We ran MACE-MPA-0 (machine-learned potential) on BiTiO3 (R-3c) and found that its cell volume V (hexagonal axes, 30 atoms) is 375.9 Å³.

When tetragonal InCuO (P4322, #95) is calculated with r2SCAN, the cell volume V (Z = 4) is 217.3 Å³.

When trigonal HfIr2Sn2Sb (P3m1, #156) is calculated with r2SCAN, the cell volume V is 381.6 Å³, the number of formula units Z is 3 and the volume per atom is 21.20 Å³.

When delafossite CuInO2 is calculated with PET-OMat-S (machine-learned potential), the cell volume V (hexagonal axes, Z = 3) is 170.9 Å³.